First-principles data

Q: What does PBEsol+D3 give for AlInPAs in I41md?
A: The ΔEf is -0.16 eV per atom.

Q: What does r2SCAN+rVV10 give for melt-quenched amorphous tantalum tellurium oxide (Ta/(Ta+Te) = 0.45) (remark: a learned potential made the glass)?
A: The cv (harmonic, 500 K) is 0.382 J g⁻¹ K⁻¹ and the cv (harmonic, 600 K) is 0.395 J g⁻¹ K⁻¹.